Computed values

Crystal & System & Theory & Migration barrier in all three directions [eV] \\
\hline
t-zirconium dioxide & migration of the O vacancy, ion charge: -2, path: the easiest that leads in all three directions & r2SCAN on a learned potential's paths & 0.78 \\